Calculations on Rb₂MgCrF₆ (space group Pmc2₁) with r2SCAN+U yield an enthalpy of formation of -3.21 eV/atom.
With DFT-PBE, we obtain for CsNiRhTe2 (space group I-4m2) a total magnetic moment per atom of 0.00 μB/atom.
Calculations on TiNbC₂ (space group P4/mmm) with DFT-PBE yield a volume per atom of 10.8 Å³/atom.
With SevenNet-0 (machine-learned potential), we obtain for ZnCdAl (space group P4mm) a volume per atom of 19.4 Å³/atom.
With DFT-PBEsol, we obtain for InAlN2 (space group R3m) a hole effective mass mh* harmonically averaged over directions of 0.337 m_e, a shear modulus (VRH average) of 75.03 GPa, a VRH-averaged elastic modulus E of 194.9 GPa, an elastic modulus C11 of 277.5 GPa and an elastic modulus C12 of 102.1 GPa.
Calculations on LiMnS2 (space group I41/amd) with DFT-r2SCAN yield an enthalpy of formation of -1.15 eV/atom.
Calculations on LuY₄In₃ (space group P3̄1m) with DFT-r2SCAN yield an enthalpy of formation of -0.53 eV/atom.
With DFT-r2SCAN, we obtain for SrPdGe₃ (space group I4mm) a mass density of 6.62 g/cm3, a decomposition energy (negative if stable) of -14 meV atom⁻¹, an atomization energy per atom of 4.07 eV/atom and a total DOS at the Fermi energy of 0.34 per eV per atom.
Calculations on TiMoAlC (space group P6₃mc) with DFT-r2SCAN yield an electronic density of states near the Fermi level (within about 0.2 eV) of 0.427 states/eV per atom.
Calculations on zincblende boron nitride with r2SCAN+D4 yield a minimum optical vibrational frequency of 1051 cm^-1, an ω_max(Γ) with LO–TO splitting of 1309 cm^-1 and a total width Δω of the hyperbolic spectral ranges of 0 cm^-1.
Calculations on YbHfTa₃Ge₄ (space group P2₁) with DFT-r2SCAN yield a mass density of 12.36 g/cm3, a decomposition energy (negative if stable) of -13 meV atom⁻¹, an atomization energy per atom of 5.92 eV/atom and a total DOS at the Fermi energy of 0.49 per eV per atom.
Calculations on RbO₃Cl (space group R3m) with DFT-PBEsol yield a softest optical mode frequency at q = 0 (negative if unstable) of 74.28 cm^-1.